orthorhombic Sn2Sr3O7 (Cmcm), ion: H, by: interstitial, directions: 1 by a learned potential (on structures that it relaxed and DFT didn't) => ML-potential diffusion barrier for interstitial hydrogen along the most favourable path 0.42 eV
orthorhombic Al3CuNi4 (Cmmm) by r2SCAN => average volume per atom 11.5 Å³/atom
orthorhombic ZrO2 (zirconium oxide) (Pca2_1), neutral O vacancy, site 4a at 0.23 0.96 0.75, O-rich by r2SCAN => unrelaxed formation energy E_f 6.43 eV, change in net magnetic moment 0.0 Bohr magnetons
Li4PuO4 (C2/m) by r2SCAN => n-type DOS effective mass 12 m_e, conduction band effective density of states Nc at 300 K 1e+21 cm⁻³, energy separation to the next conduction band of the same spin 0.10 eV, effective mass (holes) 21 m_e, hole density-of-states effective mass 17 m_e, effective valence band density of states (300 K) 1.7e+21 cm⁻³
orthorhombic SnSi3CGe3 (Pmm2), neutral Ge-on-Sn antisite defect, 32-atom cell by LAK => density of states N(E) averaged over approximately EF ± 0.4 eV 0.093 states/eV per atom
monoclinic KBiW2O8 (potassium bismuth double tungstate) (C2/c), at 300 K by r2SCAN => lattice thermal conductivity 1.5 W m-1 K-1, isotope-pure lattice thermal conductivity (LTC) 1.5 W m-1 K-1, lattice thermal conductivity including grain-boundary scattering (100 nm grains) 1.4 W m-1 K-1, phonon thermal diffusivity Dph 0.63 mm²/s, constant-volume volumetric heat capacity ρc_v 2.32 MJ/(m³ K), heat-capacity-weighted anharmonic linewidth-to-frequency ratio in percent 3.3
monoclinic SnO5S (C2/c) by HSE06 => computed bandgap 4.94 eV
tetragonal AgHoTe2 (P-42_1m) by r2SCAN+rVV10 => average Bader charge of Ag 0.12 e, average Bader charge of Ho 1.78 e, average Bader charge of Te -0.95 e
In4GaBi2 (Cmmm) by r2SCAN+rVV10 => computed band gap including spin-orbit coupling 0.00 eV
monoclinic TiNiLi4O6 (C2) by r2SCAN+U shifted to the HSE06 gap => energy at which direct absorption first reaches 1 per micrometre 3.42 eV, computed offset of the absorption onset above the band gap 0.31 eV, energy at which direct absorption first reaches 10 per micrometre 3.49 eV, direct contribution to the absorption coefficient at 589 nm 0.00 per μm, photovoltaic efficiency limit of a 0.5 μm film from direct optical transitions 1.4 %
BeZn2SSe2 (Imm2) by PBEsol => lowest zone-centre optic mode frequency (negative when imaginary) 70.88 cm⁻¹, ε∞ (isotropic average) 6.587, mean κ_lat (T = 300 K) 14.96 W m-1 K-1, average κL at 300 K (isotopically pure) 15.68 W m-1 K-1, long-wavelength refractive index n∞ averaged over polarisation directions 2.566
monoclinic ordered CuInTe0.5S1.5 (C2) by r2SCAN+rVV10 with the gap of HSE06, with independent particles => maximum principal long-wavelength index of refraction 2.93, single-oscillator energy E0 3.3 eV
orthorhombic FeSi2 (iron disilicide) (Cmce), Si vacancy, site 16g at 0.13 0.23 0.45 by r2SCAN with HSE06 band edges (remark: further charges may be stable) => zero-phonon line energy E_ZPL for capture of an electron by the defect with charge -1 0.91 eV, Franck–Condon relaxation energy on electron trapping by the -1 charge state 0.11 eV, vertical emission energy for radiative electron capture by the -1 state 0.80 eV, luminescence band width at 300 K for capture of an electron by the defect with charge -1 0.18 eV
rhombohedral InAuPdBa (R3m) by r2SCAN => nearest-neighbour Pd–In distance 2.75 Å, nearest-neighbour Au–In distance 2.82 Å, nearest-neighbour Ba–Pd distance 3.25 Å
GaVI3 (R3c) by r2SCAN+rVV10 => average electron effective mass 1.95 m_e
monoclinic Fe2Ca5N6 (C2/c), double counting: following, bands: pbesol, kelvin: 600 by PBEsol+DMFT at 600 K, paramagnetic => PM-state E_gap (DMFT) 0.0 eV, long-time local moment from DMFT 1.66 Bohr magnetons, DMFT local moment μ_loc (instantaneous) 2.28 Bohr magnetons